Formula & Space group & Case & Functional & (1+/0) defect level above the top of the valence band [eV] & (1+/0) defect level below the bottom of the conduction band [eV] & (0/1-) defect level above the top of the valence band [eV] & (0/1-) defect level below the bottom of the conduction band [eV] \\
\hline
monoclinic Ba$_{6}$Te$_{3}$SeS$_{2}$ & C2/m, no. 12 & N-on-Te substitution, 4g site at (0, 0.34, 0) & r2SCAN+rVV10 with HSE06 band edges & 0.54 & 1.81 & 1.33 & 1.02 \\